the β-(AlxGa1−x)2O3 (x = 0.125)/β-AlGaO3 heterojunction on a (001) β-Ga2O3 substrate was studied in a dielectric-dependent hybrid + SOC (remark: this method failed a lab check: barrier for holes), where its valence band step from β-AlGaO3 to β-Al0.25Ga1.75O3 equals 0.093 eV.
Within DFT (r2SCAN), CrFe2Co [P4/mmm] is found to have a L* of 84, an a* of -2, a color parameter b* of 1 and a chroma C* of 3.